Task: estimate the r2SCAN meta-GGA result for Sc3Au11 [Immm].
Answer: E_form -0.44 eV per atom

Q: What does r2SCAN and r2SCAN+rVV10 give for SrCaMgSbAs [Cmc21] (remark: signs depend on the cell's orientation)?
A: The EO coefficient r33 is 1.81 pm/V, the EO coefficient r51 is 1.54 pm/V, the EO coefficient r23 is -0.97 pm/V, the EO coefficient r13 is 0.76 pm/V and the EO coefficient r42 is -0.48 pm/V.

Q: What does r2SCAN+rVV10 give for Rb3PaNp2Se6 [C2/m]?
A: The magnetization is 0.31 T and the P(E_F) is 100 %.

Task: estimate the r2SCAN meta-GGA result for MgPd2Zn2Ga2 [R-3m].
Answer: product of resistivity and electron mean free path along the least favourable axis 30.0 ×10⁻¹⁶ Ω m²

Task: estimate the r2SCAN meta-GGA result for MgAs2O4 [P42/mbc].
Answer: unsigned quadrupole coupling constant (QCC) of As 220 MHz and As NQR frequency ν_NQR (highest line) 111 MHz

Task: estimate the r2SCAN meta-GGA result for Ca2Pd4Si3 [Cmce].
Answer: product of resistivity and electron mean free path along the least favourable axis 18.0 ×10⁻¹⁶ Ω m²

Q: What does r2SCAN+rVV10 give for Tl6Se2S [C2/m]?
A: The hole mass 19° off the ab-plane normal is 0.76 m_e and the hole effective mass perpendicular to that direction is 0.38 m_e.

Task: estimate the r2SCAN meta-GGA result for infinite-layer SrCuO2 [P4/mmm] (sheared by +6.75% between the [110] and [001] axes).
Answer: electronic density of states near the Fermi level (within about 0.2 eV) 0.173 states/eV per atom, average band velocity magnitude at E_F 6.938 10⁵ m/s, strain energy per atom 10.37 meV/atom and σ_shear 3.752 GPa

Task: estimate the r2SCAN meta-GGA result for Zr2Fe15Al2 [R-3m].
Answer: occupation n_4d per Zr atom 3.1, centre of gravity of the occupied Zr 4d states with respect to the Fermi energy -2.27 eV, occupation n_3d per Fe atom 6.8, centre of gravity of the occupied Fe 3d states with respect to the Fermi energy -2.50 eV, occupation n_3p per Al atom 2.6 and centre of gravity of the occupied Al 3p states with respect to the Fermi energy -3.87 eV

Q: What does r2SCAN meta-GGA give for a (0001) slab of trinickel silicide [P63/mmc] (spin polarization neglected)?
A: The electron work function is 5.07 eV.

Task: estimate the r2SCAN meta-GGA result for CaMnOS [Cmc21].
Answer: E_hull 0.0 meV/atom, cohesion energy 4.98 eV per atom and density ρ 3.28 g/cm³

Task: estimate the BEEF-vdW result for InAlTe3 [Cmc21].
Answer: min. optical phonon freq. at Γ (imag. as negative) 15.34 1/cm